Simulation summary

DFT-r2SCAN run on SrPtZnAl2 in I4mm finished: cell volume = 202.7 Å³, number of formula units Z = 2
DFT-r2SCAN run on MnSiB in P2_1/m finished: cell volume = 58.92 Å³, number of formula units Z = 2
DFT-r2SCAN run on KEuFeH6 in F-43m finished: cell volume = 415.4 Å³, number of formula units Z = 4, volume per atom = 11.54 Å³
DFT-r2SCAN run on Ti4Ta2Sn3C4 in P6_3/mmc finished: cell volume = 376.5 Å³, number of formula units Z = 2, volume per atom = 14.48 Å³
PET-OMat-S (machine-learned potential) run on ScGaO3 in R3c finished: cell volume (hexagonal axes, Z = 6) = 330.2 Å³
MACE-MPA-0 (machine-learned potential) run on SnO2 in Pnma finished: cell volume = 339.9 Å³, number of atoms in the cell = 24
DFT-PBEsol run on Sn4Ge7Pb in P3m1 finished: cell volume = 336.7 Å³, number of formula units Z = 1
r2SCANh run on alpha-NbO2 in I4_1/a finished: cell volume (Z = 32) = 1120 Å³